| formula | space group | theory | result |
|---|---|---|---|
| GaRhO3 | P63/mmc | r²SCAN | unit cell volume 103.9 Å³; number of atoms in the cell 10 |
| TiCoBe2Ge | #139 | r²SCAN | volume of the conventional unit cell 229.6 Å³; number of atoms in the cell 20 |
| Ag2AlIn | #160 | GGA-PBEsol | volume of the conventional unit cell (hexagonal axes) 232.3 Å³; number of formula units Z 3 |
| Lu4GeC2Sb | P-6m2 | r2SCAN+rVV10 | unit cell volume 154.5 Å³; number of atoms in the cell 8; volume per atom 19.31 Å³ |
| HgZn4S3Se2 | Imm2 | r²SCAN | unit cell volume 440.4 Å³; number of atoms in the cell 20 |
| CaC6 | #194 | r²SCAN | unit cell volume 144.6 Å³; number of atoms in the cell 14 |
| Bi3InS6 | #11 | HSE06+D3 | cell volume V 457.6 Å³; number of formula units Z 2 |
| Rb2AgCoCl6 | #123 | r2SCAN+U+rVV10 | unit cell volume 247.3 Å³; number of formula units Z 1 |